Computed values

Within r2SCAN, cubic HfTi3CN3 (Pm-3m, No. 221) is found to have a convex hull distance ΔE_hull of 39 meV atom⁻¹, a cohesive energy Ec of 7.01 eV per atom, a total density of states (TDOS) at EF of 0.36 per eV per atom, a γ_bare of 6.80 mJ/(mol K²), a D_calc of 7.62 g/cm3 and a heat of formation with spin-orbit effects included of -1.706 eV per atom.